DFT results

CsCdRuCl<sub>6</sub> (C2); r2SCAN+rVV10; effective density of states in the valence band at 300 K 6.7e+20 per cm³; ΔE to next VB (same spin) 0.00 eV; separation of the valence-band edges of the two spin channels 0.35 eV
Ba2Hf7O16 (R-3), at 300 K; DFT (r2SCAN); phonon frequency below which 50% of the heat is carried 58 cm⁻¹; phonon frequency below which 90% of the heat is carried 155 cm⁻¹